Ba<sub>2</sub>Cu<sub>2</sub>CoO<sub>2</sub>SeS [Cmmm] by PBEsol → ΔH<sub>f</sub> -1.34 eV atom⁻¹
EuPaP<sub>2</sub> [R-3m] by r2SCAN → ΔH<sub>f</sub> -1.51 eV atom⁻¹
Sr<sub>2</sub>Pt<sub>3</sub>Al<sub>5</sub> [Cmc2<sub>1</sub>] by r2SCAN → ΔH<sub>f</sub> -0.82 eV atom⁻¹
Mg<sub>4</sub>Mn<sub>9</sub>O<sub>13</sub> [R3m] by r2SCAN+U → ΔH<sub>f</sub> -2.29 eV atom⁻¹
Cs<sub>6</sub>I<sub>3</sub>Cl<sub>2</sub>F [C2/m] by r2SCAN+rVV10 → ΔH<sub>f</sub> -2.10 eV atom⁻¹
TmYb<sub>2</sub>(BO<sub>3</sub>)<sub>2</sub> [C2/m] by r2SCAN → ΔH<sub>f</sub> -3.01 eV atom⁻¹
HgBe<sub>3</sub>S<sub>3</sub>Se [R3m] by PBEsol+D3(BJ) → ΔH<sub>f</sub> -0.76 eV atom⁻¹
SbP<sub>3</sub> [R3] by OFR2 → ΔH<sub>f</sub> 0.08 eV atom⁻¹